BaAg2SiSe2S2 [C2] was studied in HSE06 with spin–orbit coupling, where its intrinsic σ/τ at 900 K equals 0.00015 ×10¹⁸ per Ω m s.
Within r²SCAN with spin–orbit coupling, Li2BaMg2Ge2 [R-3m] (remark: The undoped crystal's own electrons and holes change the coefficient by 10 μV/K or more up to 10²⁰ per cm³ at 300 K, up to 10²⁰ at 600 K and up to 10²⁰ at 900 K, and the second set's often at heavier doping and lower temperature too. Those values, of which some even have their sign reversed, hang on the overlap, and on giving electrons and holes the same relaxation time. r2SCAN can close a real gap. HSE06 gives these bands no gap) is found to have an intrinsic σ/τ at 300 K of 9.5 ×10¹⁸ per Ω m s, an intrinsic σ/τ at 600 K of 14 ×10¹⁸ per Ω m s and an intrinsic σ/τ at 900 K of 19 ×10¹⁸ per Ω m s.
hexagonal Rb3Bi [P63/mmc] was studied in HSE06 with spin–orbit coupling, where its intrinsic σ/τ at 300 K equals 1.6 ×10¹⁸ per Ω m s, its intrinsic σ/τ at 600 K equals 3.9 ×10¹⁸ per Ω m s and its intrinsic σ/τ at 900 K equals 6.5 ×10¹⁸ per Ω m s.
orthorhombic Ta3NaN5 [Cmcm, #63] was studied in r²SCAN with spin–orbit coupling (remark: The undoped crystal's own electrons and holes change the coefficient by 10 μV/K or more up to 10²¹ per cm³ at 300 K, up to 10²¹ at 600 K and up to 10²¹ at 900 K, and the second set's often at heavier doping and lower temperature too. Those values hang on the overlap, and on giving electrons and holes the same relaxation time. r2SCAN can close a real gap. HSE06 gives these bands no gap), where its intrinsic a-axis conductivity per unit relaxation time (σ_a/τ) at T = 300 K equals 130 ×10¹⁸ per Ω m s, its intrinsic a-axis conductivity per unit relaxation time (σ_a/τ) at T = 600 K equals 130 ×10¹⁸ per Ω m s, its intrinsic a-axis conductivity per unit relaxation time (σ_a/τ) at T = 900 K equals 120 ×10¹⁸ per Ω m s, its intrinsic σ/τ along b at 300 K equals 110 ×10¹⁸ per Ω m s, its intrinsic σ/τ along b at 600 K equals 110 ×10¹⁸ per Ω m s and its intrinsic σ/τ along b at 900 K equals 110 ×10¹⁸ per Ω m s.
Within r²SCAN with spin–orbit coupling, orthorhombic ordered Cd0.5Zn0.5O [Pmn21, #31] (remark: The undoped crystal's own electrons and holes change the coefficient by 10 μV/K or more up to 10¹⁹ per cm³ at 600 K and up to 10²⁰ at 900 K, and the second set's often at heavier doping and lower temperature too. Those values, of which some even have their sign reversed, hang on the gap, and on giving electrons and holes the same relaxation time. r2SCAN usually makes a gap too narrow. HSE06 gives these bands a gap of 1.47 eV) is found to have a σ_cc/τ at zero doping and T = 300 K of 0.0019 ×10¹⁸ per Ω m s, a σ_cc/τ at zero doping and T = 600 K of 0.19 ×10¹⁸ per Ω m s and a σ_cc/τ at zero doping and T = 900 K of 1.0 ×10¹⁸ per Ω m s.
triclinic NbSe2Cl2 [P-1, #2] was studied in r²SCAN with spin–orbit coupling (remark: The undoped crystal's own electrons and holes change the coefficient by 10 μV/K or more up to 10¹⁸ per cm³ at 900 K, and the second set's often at heavier doping and lower temperature too. Those values hang on the gap, and on giving electrons and holes the same relaxation time. r2SCAN usually makes a gap too narrow. HSE06 gives these bands a gap of 1.87 eV), where its ratio of electrical conductivity to relaxation time along the highest-conductivity axis at 600 K without doping equals 0.00027 ×10¹⁸ per Ω m s, its ratio of electrical conductivity to relaxation time along the highest-conductivity axis at 900 K without doping equals 0.018 ×10¹⁸ per Ω m s, its σ_2/τ (undoped, 600 K) equals 0.00016 ×10¹⁸ per Ω m s, its σ_2/τ (undoped, 900 K) equals 0.0098 ×10¹⁸ per Ω m s, its undoped electrical conductivity over relaxation time along the third principal axis at 600 K equals 4.8e-05 ×10¹⁸ per Ω m s and its undoped electrical conductivity over relaxation time along the third principal axis at 900 K equals 0.0031 ×10¹⁸ per Ω m s.
orthorhombic ordered Hg0.25Zn0.75O [Pmn21, #31] was studied in r²SCAN with spin–orbit coupling (remark: The undoped crystal's own electrons and holes change the coefficient by 10 μV/K or more up to 10¹⁹ per cm³ at 300 K, up to 10²⁰ at 600 K and up to 10²⁰ at 900 K, and the second set's often at heavier doping and lower temperature too. Those values, of which some even have their sign reversed, hang on the gap, and on giving electrons and holes the same relaxation time. r2SCAN usually makes a gap too narrow. HSE06 gives these bands a gap of 1.22 eV), where its intrinsic a-axis conductivity per unit relaxation time (σ_a/τ) at T = 300 K equals 0.30 ×10¹⁸ per Ω m s, its intrinsic a-axis conductivity per unit relaxation time (σ_a/τ) at T = 600 K equals 1.4 ×10¹⁸ per Ω m s, its intrinsic a-axis conductivity per unit relaxation time (σ_a/τ) at T = 900 K equals 3.1 ×10¹⁸ per Ω m s, its intrinsic σ/τ along b at 300 K equals 0.24 ×10¹⁸ per Ω m s, its intrinsic σ/τ along b at 600 K equals 1.2 ×10¹⁸ per Ω m s and its intrinsic σ/τ along b at 900 K equals 2.8 ×10¹⁸ per Ω m s.
tetragonal CdCuAgSiSe4 [I-4, #82] was studied in r²SCAN with spin–orbit coupling (remark: The undoped crystal's own electrons and holes change the coefficient by 10 μV/K or more up to 10¹⁸ per cm³ at 600 K and up to 10¹⁹ at 900 K, and the second set's often at heavier doping and lower temperature too. Those values, of which some even have their sign reversed, hang on the gap, and on giving electrons and holes the same relaxation time. r2SCAN usually makes a gap too narrow. HSE06 gives these bands a gap of 1.32 eV), where its intrinsic σ/τ at 600 K equals 0.011 ×10¹⁸ per Ω m s and its intrinsic σ/τ at 900 K equals 0.17 ×10¹⁸ per Ω m s.
Within r²SCAN with spin–orbit coupling, orthorhombic LiP5 [Pna21, #33] is found to have an intrinsic σ/τ at 900 K of 0.0012 ×10¹⁸ per Ω m s.
monoclinic ZrCu2TeS2 [C2/m, #12] was studied in r²SCAN with spin–orbit coupling (remark: The undoped crystal's own electrons and holes change the coefficient by 10 μV/K or more up to 10¹⁹ per cm³ at 600 K and up to 10¹⁹ at 900 K, and the second set's often at heavier doping and lower temperature too. Those values hang on the gap, and on giving electrons and holes the same relaxation time. r2SCAN usually makes a gap too narrow. HSE06 gives these bands a gap of 0.65 eV), where its intrinsic σ/τ at 300 K equals 0.017 ×10¹⁸ per Ω m s, its intrinsic σ/τ at 600 K equals 0.52 ×10¹⁸ per Ω m s and its intrinsic σ/τ at 900 K equals 2.0 ×10¹⁸ per Ω m s.
Within HSE06 with spin–orbit coupling, orthorhombic SbSe [Imm2, #44] is found to have a σ_cc/τ at zero doping and T = 300 K of 2.1 ×10¹⁸ per Ω m s, a σ_cc/τ at zero doping and T = 600 K of 7.2 ×10¹⁸ per Ω m s and a σ_cc/τ at zero doping and T = 900 K of 14 ×10¹⁸ per Ω m s.
LaTaON2 [Fmmm] was studied in HSE06 with spin–orbit coupling, where its intrinsic a-axis conductivity per unit relaxation time (σ_a/τ) at T = 900 K equals 0.00027 ×10¹⁸ per Ω m s, its intrinsic σ/τ along b at 900 K equals 0.0012 ×10¹⁸ per Ω m s and its σ_cc/τ at zero doping and T = 900 K equals 0.0014 ×10¹⁸ per Ω m s.
Within r²SCAN with spin–orbit coupling, rhombohedral platinum disulfide (PtS2) [R-3m, #166] (remark: The undoped crystal's own electrons and holes change the coefficient by 10 μV/K or more up to 10¹⁸ per cm³ at 900 K, and the second set's often at heavier doping and lower temperature too. Those values hang on the gap, and on giving electrons and holes the same relaxation time. r2SCAN usually makes a gap too narrow. HSE06 gives these bands a gap of 2.11 eV) is found to have an intrinsic a-axis conductivity per unit relaxation time (σ_a/τ) at T = 900 K of 0.0038 ×10¹⁸ per Ω m s and a σ_cc/τ at zero doping and T = 900 K of 0.0014 ×10¹⁸ per Ω m s.
tetragonal Bi2YO4Cl [P4/mmm, #123] was studied in r²SCAN with spin–orbit coupling, where its intrinsic σ/τ at 900 K equals 0.00023 ×10¹⁸ per Ω m s.
Ba5Bi2OTe [P4/mmm] was studied in r²SCAN with spin–orbit coupling (remark: The undoped crystal's own electrons and holes change the coefficient by 10 μV/K or more up to 10¹⁸ per cm³ at 600 K and up to 10¹⁹ at 900 K, and the second set's often at heavier doping and lower temperature too. Those values hang on the gap, and on giving electrons and holes the same relaxation time. r2SCAN usually makes a gap too narrow), where its intrinsic a-axis conductivity per unit relaxation time (σ_a/τ) at T = 300 K equals 0.013 ×10¹⁸ per Ω m s, its intrinsic a-axis conductivity per unit relaxation time (σ_a/τ) at T = 600 K equals 0.36 ×10¹⁸ per Ω m s, its intrinsic a-axis conductivity per unit relaxation time (σ_a/τ) at T = 900 K equals 1.4 ×10¹⁸ per Ω m s, its σ_cc/τ at zero doping and T = 300 K equals 0.0011 ×10¹⁸ per Ω m s, its σ_cc/τ at zero doping and T = 600 K equals 0.027 ×10¹⁸ per Ω m s and its σ_cc/τ at zero doping and T = 900 K equals 0.11 ×10¹⁸ per Ω m s.
Ba2SrCa3Te6 [C2/m] was studied in HSE06 with spin–orbit coupling, where its intrinsic σ/τ at 900 K equals 4.3e-05 ×10¹⁸ per Ω m s.
monoclinic SrP3 [C2/m, #12] was studied in r²SCAN with spin–orbit coupling (remark: The undoped crystal's own electrons and holes change the coefficient by 10 μV/K or more up to 10¹⁸ per cm³ at 600 K and up to 10¹⁹ at 900 K, and the second set's often at heavier doping and lower temperature too. Those values, of which some even have their sign reversed, hang on the gap, and on giving electrons and holes the same relaxation time. r2SCAN usually makes a gap too narrow. HSE06 gives these bands a gap of 0.96 eV), where its undoped electrical conductivity over relaxation time along the third principal axis at 300 K equals 8.4e-06 ×10¹⁸ per Ω m s, its undoped electrical conductivity over relaxation time along the third principal axis at 600 K equals 0.011 ×10¹⁸ per Ω m s and its undoped electrical conductivity over relaxation time along the third principal axis at 900 K equals 0.14 ×10¹⁸ per Ω m s.
BaPt4As6 [C2/c] was studied in HSE06 with spin–orbit coupling, where its ratio of electrical conductivity to relaxation time along the highest-conductivity axis at 300 K without doping equals 1.1e-05 ×10¹⁸ per Ω m s, its ratio of electrical conductivity to relaxation time along the highest-conductivity axis at 600 K without doping equals 0.016 ×10¹⁸ per Ω m s, its ratio of electrical conductivity to relaxation time along the highest-conductivity axis at 900 K without doping equals 0.24 ×10¹⁸ per Ω m s, its σ_2/τ (undoped, 300 K) equals 7.8e-06 ×10¹⁸ per Ω m s, its σ_2/τ (undoped, 600 K) equals 0.012 ×10¹⁸ per Ω m s and its σ_2/τ (undoped, 900 K) equals 0.17 ×10¹⁸ per Ω m s.
Within r²SCAN with spin–orbit coupling, BiAsTeSe2 [R3m] (remark: The undoped crystal's own electrons and holes change the coefficient by 10 μV/K or more up to 10¹⁸ per cm³ at 300 K, up to 10¹⁹ at 600 K and up to 10²⁰ at 900 K, and the second set's often at heavier doping and lower temperature too. Those values, of which some even have their sign reversed, hang on the gap, and on giving electrons and holes the same relaxation time. r2SCAN usually makes a gap too narrow. HSE06 gives these bands a gap of 0.24 eV) is found to have an intrinsic σ/τ at 300 K of 0.064 ×10¹⁸ per Ω m s, an intrinsic σ/τ at 600 K of 0.69 ×10¹⁸ per Ω m s and an intrinsic σ/τ at 900 K of 2.3 ×10¹⁸ per Ω m s.
Within HSE06 with spin–orbit coupling, tetragonal BiSrS2F [P4/nmm, #129] is found to have an intrinsic a-axis conductivity per unit relaxation time (σ_a/τ) at T = 600 K of 0.036 ×10¹⁸ per Ω m s and an intrinsic a-axis conductivity per unit relaxation time (σ_a/τ) at T = 900 K of 0.49 ×10¹⁸ per Ω m s.
tetragonal GaCd2CuTe4 [I-42m, #121] was studied in r²SCAN with spin–orbit coupling (remark: The undoped crystal's own electrons and holes change the coefficient by 10 μV/K or more up to 10¹⁹ per cm³ at 900 K, and the second set's often at heavier doping and lower temperature too. Those values hang on the gap, and on giving electrons and holes the same relaxation time. r2SCAN usually makes a gap too narrow. HSE06 gives these bands a gap of 1.09 eV), where its intrinsic a-axis conductivity per unit relaxation time (σ_a/τ) at T = 600 K equals 0.0081 ×10¹⁸ per Ω m s, its intrinsic a-axis conductivity per unit relaxation time (σ_a/τ) at T = 900 K equals 0.11 ×10¹⁸ per Ω m s, its σ_cc/τ at zero doping and T = 600 K equals 0.0071 ×10¹⁸ per Ω m s and its σ_cc/τ at zero doping and T = 900 K equals 0.089 ×10¹⁸ per Ω m s.
monoclinic AgTeSe3 [C2/m, #12] was studied in HSE06 with spin–orbit coupling, where its undoped electrical conductivity over relaxation time along the third principal axis at 300 K equals 0.032 ×10¹⁸ per Ω m s, its undoped electrical conductivity over relaxation time along the third principal axis at 600 K equals 0.41 ×10¹⁸ per Ω m s and its undoped electrical conductivity over relaxation time along the third principal axis at 900 K equals 1.1 ×10¹⁸ per Ω m s.
orthorhombic AlY3C3 [Pmma, #51] was studied in HSE06 with spin–orbit coupling, where its intrinsic a-axis conductivity per unit relaxation time (σ_a/τ) at T = 300 K equals 300 ×10¹⁸ per Ω m s, its intrinsic a-axis conductivity per unit relaxation time (σ_a/τ) at T = 600 K equals 300 ×10¹⁸ per Ω m s, its intrinsic a-axis conductivity per unit relaxation time (σ_a/τ) at T = 900 K equals 290 ×10¹⁸ per Ω m s, its intrinsic σ/τ along b at 300 K equals 330 ×10¹⁸ per Ω m s, its intrinsic σ/τ along b at 600 K equals 320 ×10¹⁸ per Ω m s and its intrinsic σ/τ along b at 900 K equals 320 ×10¹⁸ per Ω m s.
Within r²SCAN with spin–orbit coupling, Ru2Ge3 [Pbcn] (remark: The undoped crystal's own electrons and holes change the coefficient by 10 μV/K or more up to 10¹⁸ per cm³ at 600 K and up to 10¹⁹ at 900 K, and the second set's often at heavier doping and lower temperature too. Those values hang on the gap, and on giving electrons and holes the same relaxation time. In the DFT code and without spin-orbit coupling, HSE06 gives these bands a gap of 0.87 eV) is found to have a σ_cc/τ at zero doping and T = 300 K of 7.2e-05 ×10¹⁸ per Ω m s, a σ_cc/τ at zero doping and T = 600 K of 0.031 ×10¹⁸ per Ω m s and a σ_cc/τ at zero doping and T = 900 K of 0.28 ×10¹⁸ per Ω m s.
monoclinic MgAgYTe3 [P21/m, #11] was studied in r²SCAN with spin–orbit coupling (remark: The undoped crystal's own electrons and holes change the coefficient by 10 μV/K or more up to 10¹⁸ per cm³ at 600 K and up to 10¹⁹ at 900 K, and the second set's often at heavier doping and lower temperature too. Those values, of which some even have their sign reversed, hang on the gap, and on giving electrons and holes the same relaxation time. r2SCAN usually makes a gap too narrow. HSE06 gives these bands a gap of 0.89 eV), where its undoped electrical conductivity over relaxation time along the third principal axis at 300 K equals 3.7e-06 ×10¹⁸ per Ω m s, its undoped electrical conductivity over relaxation time along the third principal axis at 600 K equals 0.0037 ×10¹⁸ per Ω m s and its undoped electrical conductivity over relaxation time along the third principal axis at 900 K equals 0.047 ×10¹⁸ per Ω m s.
triclinic AsS2 [P-1, #2] was studied in r²SCAN with spin–orbit coupling, where its ratio of electrical conductivity to relaxation time along the highest-conductivity axis at 900 K without doping equals 0.00093 ×10¹⁸ per Ω m s, its σ_2/τ (undoped, 900 K) equals 0.00058 ×10¹⁸ per Ω m s and its undoped electrical conductivity over relaxation time along the third principal axis at 900 K equals 0.00015 ×10¹⁸ per Ω m s.